We ran r2SCAN on Y5Pd4 [C2/c, #15] and found that its unit cell volume (Z = 4) is 879.1 Å³ and its volume per atom is 24.42 Å³.

When HfVSe2Te2 [Cm, #8] is calculated with HSE06+D3(BJ), the unit cell volume (Z = 2) is 286.6 Å³.

We ran PBEsol on CoSi (cobalt monosilicide) [C2/m, #12] and found that its unit cell volume (Z = 8) is 183.9 Å³.

When Mg6Te5S [Pm, #6] is calculated with vdW-DF-cx, the unit cell volume (12 atoms) is 387.5 Å³ and the volume per atom is 32.29 Å³.

When Na3TiCl6 [P21/c] is calculated with r²SCAN+U+rVV10, the unit cell volume is 447.2 Å³ and the number of formula units Z is 2.

When Cs2RbAlF6 [Fm-3m, #225] is calculated with PBEsol, the unit cell volume is 729.1 Å³ and the number of atoms in the cell is 40.

We ran MACE-MPA-0 (machine-learned potential) on FePdB2 [Pmn2_1, #31] and found that its unit cell volume is 73.93 Å³, its number of formula units Z is 2 and its volume per atom is 9.241 Å³.

We ran r²SCAN+rVV10 on Cs2LiLuSb2 [Ibam, #72] and found that its unit cell volume (24 atoms) is 908.4 Å³ and its volume per atom is 37.85 Å³.

When Y7Zr [Fm-3m, #225] is calculated with r2SCAN, the unit cell volume is 1029 Å³ and the number of formula units Z is 4.

We ran MACE-MPA-0 (machine-learned potential) on T′-lanthanum cuprate and found that its unit cell volume (14 atoms) is 205.4 Å³.

When TiVNi [P4/nmm, #129] is calculated with r2SCAN, the unit cell volume is 80.46 Å³ and the number of formula units Z is 2.

When LiAuO [Fddd] is calculated with PBE, the unit cell volume (48 atoms) is 638.8 Å³ and the volume per atom is 13.31 Å³.